Computed values

PBEsol+DMFT gives YNiO3 (Pnma) a maximum dynamically screened moment of a d shell in the paramagnetic state of 0.643 μ_B, a largest unscreened (instantaneous) d-shell local moment of 1.375 μ_B and a quasiparticle mass enhancement factor m*/mb of 2.776.
HSE06 gives the potassium rhodium beryllium hydride KRhBeH6 (P312) a computed Eg of 2.71 eV.
HSE06 gives NaV5S8 (Cm) a computed lowest direct bandgap of 1.28 eV.
r2SCAN gives BaSi2 (barium disilicide) (P6/mmm) a current spin polarisation (positive for majority spin) of 0.00 %, an ωp,min over all directions of 2.96 eV, a maximum plasma frequency over all directions of 6.17 eV, a resistivity scaling figure of merit ρ0 × λ of 12.3 10⁻¹⁶ Ω m², a ρ0λ along the optimal transport axis of 9.3 10⁻¹⁶ Ω m² and a highest ρλ among the transport axes of 34.6 10⁻¹⁶ Ω m².
r2SCAN predicts that CaPd2Zn2 intermetallic (I4/mmm) has a plasma frequency ωp of 4.64 eV, a √⟨v_F²⟩ of 6.55 ×10⁵ m/s, a product of electrical resistivity ρ and carrier mean free path λ of 16.7 ×10⁻¹⁶ Ω m², a lowest plasma frequency ωp of 3.63 eV, a largest principal value of ωp of 5.07 eV and a resistivity–mean free path product along the best axis of 15.1 ×10⁻¹⁶ Ω m².
HSE06 predicts that the thallium bismuth chromium oxide TlBi2CrO6 (R3) has a computed Eg of 2.33 eV.
r2SCAN+U predicts that CsTi3Si2O(PO4)6 (C2/c) has a b-axis electron effective mass of 11 m0 and an electron m* (∥ a) of 12 m0.
r2SCAN+rVV10 with HSE06 band edges predicts that interstitial H in Ba2OTe (P4/nmm) has a (+/-) CTL above the VBM of 2.05 eV.
r2SCAN+U gives NiAl2O4 (P4122) (at 300 K) a median mean free path of heat carriers of 250 nm, a median vg (heat carriers) of 5.3 km s⁻¹ and a median relaxation time of heat-carrying phonons of 37 ps.
HSE06 gives TaNiSi (F-43m) (at 20 GPa) a min. optical phonon freq. at Γ (imag. as negative) of 277.1 1/cm.
PET-MAD-S 1.6 (machine-learned potential) gives Ti2NbCu6 intermetallic (P6/mmm) a Hill shear modulus of 43.09 GPa, an isotropic Young's modulus in the Voigt–Reuss–Hill (VRH) scheme of 116.6 GPa, an elastic stiffness coefficient c11 of 240.1 GPa, an elastic stiffness coefficient c12 of 95.21 GPa, an elastic stiffness coefficient c13 of 70.63 GPa and an elastic stiffness coefficient c33 of 235.1 GPa.
HSE06+BSE predicts that Li2UO4 (I4/mmm) (remark: doubtful) has a binding energy of the first direct exciton of 1.799 eV and an energy of the first bright exciton of 3.368 eV.
r2SCAN gives MgAl2S4 (magnesium thioaluminate) (P-42m) a static dielectric constant of 6.9.
r2SCAN+rVV10 with HSE06 band edges predicts that Pnma SrNbO3(100) on P-4m2 Si3Ge(112) [diamond structure (110)] (remark: this method failed a lab check: a barrier's change between two metals on one substrate) has an electron barrier height of 0.49 eV and a hole barrier height of 0.34 eV.
r2SCAN+U shifted to the HSE06 gap predicts that cobaltarthurite (CoFe2(AsO4)2(OH)2·4H2O) has a refractive index at 589 nm for light polarized at 40° to a of 1.80, a refractive index at 589 nm for light polarized along b of 1.81 and an index of refraction at 589 nm for light polarized 36° from the c-axis of 1.82.
In experiments on Ti2AlN (P63/mmc), the density is 4.3 g/cm³ (hexagonal H phase, calculated from lattice parameters). r2SCAN gives Ti2AlN MAX phase a crystal density of 4.34 g/cm³, a signed distance to the hull of all other phases (positive above) of -41 meV per atom, a cohesive energy of 5.73 eV per atom and a total density of states (TDOS) at EF of 0.46 per eV per atom.